DFT results

C9H19NO7 (P1) by r2SCAN+rVV10 => hole effective mass at 16° from the normal to the bc plane 14 m_e, effective hole mass 13° away from the [1−11] direction 31 m_e
SrAg2SiS3Se (P1), on the lattice of BaAg2SiS3Se by PET-OMAD-S (machine-learned potential) => lowest zone-center optical phonon frequency (negative if imaginary) 40.97 cm⁻¹
ScAg4In (F-43m) by DFT-r2SCAN => Sc 3d PDOS per atom integrated over occupied states 1.7, barycentre of the filled part of the Sc 3d band referenced to the Fermi energy -1.84 eV, Ag 4d PDOS per atom integrated over occupied states 9.8, barycentre of the filled part of the Ag 4d band referenced to the Fermi energy -4.99 eV, In 5s PDOS per atom integrated over occupied states 1.4, barycentre of the filled part of the In 5s band referenced to the Fermi energy -5.63 eV
CdBeS2(010) surface (Pna2_1) by band alignment in G0W0 (on r2SCAN's bands) => surface ionization energy (G0W0) 7.49 eV, G0W0 electron affinity of the most stable surface 3.42 eV
1T-HfSe2 (P-3m1) by HSE06 + SOC => conductivity-to-relaxation-time ratio (undoped, a direction, 600 K) 0.0013 ×10¹⁸ per Ω m s, conductivity-to-relaxation-time ratio (undoped, a direction, 900 K) 0.054 ×10¹⁸ per Ω m s, intrinsic c-axis conductivity per unit relaxation time (σ_c/τ) at T = 600 K 0.00041 ×10¹⁸ per Ω m s, intrinsic c-axis conductivity per unit relaxation time (σ_c/τ) at T = 900 K 0.018 ×10¹⁸ per Ω m s
YHfNb2Ge2 (P4mm) by DFT-PBEsol => lowest zone-center optical phonon frequency (negative if imaginary) 104.8 cm⁻¹, phonon contribution to the basal-plane electrical resistivity at 300 K 33.04 μΩ-cm, e-ph resistivity at 300 K (I ∥ c) 40.70 μΩ-cm, λ 0.383, electronic mean free path at T = 300 K 4.601 nm
MoCu3Al6 (P3m1) by DFT-r2SCAN => calculated band gap 0.00 eV
C2/m Pt3Si(110) on P63/mmc CaIn2P2(0001) by r2SCAN+rVV10 (remark: this method failed a lab check: work of separation) => work of interfacial separation 2.64 J/m²